DFT results

We ran DFT (PBEsol) on Ga5In3P8 (space group P3m1, No. 156) (remark: doubtful: two programs disagree under PBEsol) and found that its E_form is -0.29 eV atom⁻¹.
We ran r2SCAN meta-GGA on CuAuAs2Te2 (space group Cc, No. 9) and found that its E_form is -0.04 eV atom⁻¹.
When CrTa17N9 (space group P1, No. 1) is calculated with r2SCAN meta-GGA, the E_form is -0.98 eV atom⁻¹.
We ran AM05 on Pt5NiZn4 (space group P4/mmm) (remark: doubtful: it includes the strain energy of another functional's geometry) and found that its E_form is -0.53 eV atom⁻¹.
We ran r2SCAN meta-GGA on Ca3CuGe2 (space group Pnma, No. 62) and found that its E_form is -0.58 eV atom⁻¹.
We ran HSE06 hybrid DFT on Ti3P (space group I-4, No. 82) (remark: doubtful: it includes the strain energy of another functional's geometry) and found that its E_form is -0.94 eV atom⁻¹.
When a random solid solution of YV0.25Cr0.75O3 (space group Pnma, No. 62) is calculated with r2SCAN+U, the E_form is -3.24 eV atom⁻¹.
We ran SG4 on MgGeBi2 (space group I-42d, No. 122) and found that its E_form is 0.16 eV atom⁻¹.
We ran r2SCAN+rVV10 on Ba2HfSe4 (space group P21/m, No. 11) and found that its E_form is -2.00 eV atom⁻¹.
When Zn2Sn2Sb3N (space group C2, No. 5) is calculated with r2SCAN meta-GGA, the E_form is 0.03 eV atom⁻¹.
We ran r2SCAN+rVV10 on CsSn2Br5 (space group I4/mcm, No. 140) and found that its E_form is -1.18 eV atom⁻¹.
We ran r2SCAN+rVV10 on Pb3In2Br8 (space group C2/m, No. 12) and found that its E_form is -0.90 eV atom⁻¹.